Simulation summary

r2SCAN gives monoclinic CrN8Na4Np3 [C2/m] a μ_Cr of 2.51 μB.

r2SCAN predicts that cubic GaMn2Nb [Fm-3m] has a μ_Mn of 3.42 μB, a μ_Nb of -0.98 μB and a μ_Ga of -0.06 μB.